DFT results

| formula | space group | theory | result |
|---|---|---|---|
| Rb2VMnF6 | Fm-3m | HSE06 hybrid DFT | cell volume 604.8 Å³; number of formula units Z 4; volume per atom 15.12 Å³ |
| La2RhCuGe4 | Amm2 | SevenNet-0 (machine-learned potential) | cell volume 330.5 Å³; number of formula units Z 2; volume per atom 20.65 Å³ |
| CaPt2Au4 | I4/mmm | PET-OMat-S (machine-learned potential) | unit cell volume (14 atoms) 266.3 Å³ |
| Np2Rh3As | R-3m | r2SCAN meta-GGA | unit cell volume (hexagonal axes, Z = 3) 323.1 Å³ |
| Cr2(SO4)3 | R-3 | rev-vdW-DF2 | volume of the conventional unit cell (hexagonal axes, Z = 6) 1265 Å³ |
| In3P2 | Pm | r²SCAN+rVV10 | unit cell volume 2065 Å³; number of atoms in the cell 80 |
| HfMo3C4 | Cmmm | r2SCAN meta-GGA | volume of the conventional unit cell 172.8 Å³; number of atoms in the cell 16; volume per atom 10.80 Å³ |
| GaAl5N6 | R3 | AM05 | conventional cell volume (hexagonal axes) 381.6 Å³; number of formula units Z 3 |
| RbAgInF6 | C2 | r2SCAN meta-GGA | unit cell volume 346.1 Å³; number of atoms in the cell 18 |
| Ca3CdHf4O12 | R3 | r2SCAN meta-GGA | unit cell volume (hexagonal axes, Z = 3) 804.0 Å³ |
| MgZn2O3 | P3m1 | DFT (PBEsol) | unit cell volume (Z = 1) 71.12 Å³ |
| Co2Cu2Ni | P-1 | DFT (PBEsol) | unit cell volume (Z = 1) 53.83 Å³; volume per atom 10.77 Å³ |
| Cu2InGaSe2Te2 | C2 | r²SCAN+rVV10 | volume of the unit cell (16 atoms) 408.8 Å³ |
| LiH5TeO6 | P1 | r2SCAN meta-GGA | cell volume V 109.8 Å³; number of atoms in the cell 13 |
| AlHfO2(BO3) | Cc | r2SCAN meta-GGA | unit cell volume 650.2 Å³; number of atoms in the cell 64; volume per atom 10.16 Å³ |
| Ba2MgAu | P4/mmm | r²SCAN+SOC | unit cell volume (Z = 1) 145.3 Å³ |